| Compound | Space group | System | Functional | Result |
|---|---|---|---|---|
| Cl1 Ge1 La1 O3 | C2/m | - | hybrid DFT (HSE06) | theoretical E$_{gap}$ 5.78 eV |
| orthorhombic BaScAsH$_{2}$ | Cmcm | - | DFT (r2SCAN) | ΔE$_{hull}$ 0.0 meV atom⁻¹; E$_{coh}$ per atom 3.79 eV atom⁻¹; D$_{calc}$ 4.58 g cm⁻³ |
| tetragonal Tl$_{5}$I$_{4}$Cl | I4 | - | r2SCAN + SOC | spin splitting ΔE$_{VB}$ 0.00 meV; valence-band linear Rashba/Dresselhaus spin-splitting coefficient 0.08 eV Å; conduction-electron spin splitting 3 meV; k-linear conduction-band spin-splitting coefficient 0.12 eV Å |
| Rh2O3(II)-type gallium oxide | - | uniaxial strain ∥ [001]: -1% | DFT (PBEsol) | elastic strain energy 0.842 meV atom⁻¹; uniaxial stress σ (positive in tension) -2.873 GPa |